formula, symmetry, theory, position of the strongest Raman peak between 1500 and 3000 cm⁻¹ [cm-1], Raman scattering efficiency of the strongest peak in the 1500–3000 cm⁻¹ range [10⁻⁹ per cm and steradian], Raman efficiency summed over all non-longitudinal modes between 1500 and 3000 cm⁻¹ [10⁻⁹ per cm and steradian], area of the most intense Raman band in the 1500–3000 cm⁻¹ range as a percentage of the full-spectrum area [%]
SrB2H6, R-3, r2SCAN, 2338, 477.2, 873.5, 47